Calculated properties

Compound; Space group; Case; Method; Result
Sc7Se6S; R-3; spin-orbit: if heavy; isotropic Eliashberg theory in r2SCAN; isotropic Eliashberg Tc 0.4 K
Zr2HfN; C2221; spin-orbit: if heavy; Eliashberg theory (on r2SCAN's linear response, with PBEsol's spin-orbit correction); "isotropic Eliashberg Tc 0.0 K; anisotropic Eliashberg Tc with the r2SCAN functional (incl. SOC correction, if any) 0.0 K; electron-phonon coupling strength 0.23; α²F-weighted log-average phonon energy from r2SCAN, including any correction for SOC 16.6 meV; Sommerfeld constant from r2SCAN with any spin-orbit coupling correction included 3.74 mJ/(mol K²); r2SCAN λ⟨ω²⟩ with spin-orbit correction where applied 139 meV²"
Al3Ca3SrSi5; Pmm2; -; isotropic Eliashberg theory in r2SCAN; isotropic Eliashberg Tc 4.6 K
Tc3ReSc2; P63/mmc; -; isotropic Eliashberg theory in r2SCAN; isotropic Eliashberg Tc 12.7 K
PtAg3; Pm-3m; -; isotropic Eliashberg theory in r2SCAN; isotropic Eliashberg Tc 0.0 K
TaGa2; I41/amd; spin-orbit: if heavy; Eliashberg theory (on r2SCAN's linear response, with PBEsol's spin-orbit correction); "isotropic Eliashberg Tc 0.0 K; anisotropic Eliashberg Tc with the r2SCAN functional (incl. SOC correction, if any) 0.1 K; electron-phonon coupling strength 0.31; α²F-weighted log-average phonon energy from r2SCAN, including any correction for SOC 13.3 meV; Sommerfeld constant from r2SCAN with any spin-orbit coupling correction included 2.27 mJ/(mol K²); r2SCAN λ⟨ω²⟩ with spin-orbit correction where applied 83 meV²"
NbTa3Ca4N8; R-3m; -; isotropic Eliashberg theory in r2SCAN; isotropic Eliashberg Tc 17.9 K
Nb5ZrC4; C2/m; -; isotropic Eliashberg theory in r2SCAN; isotropic Eliashberg Tc 0.8 K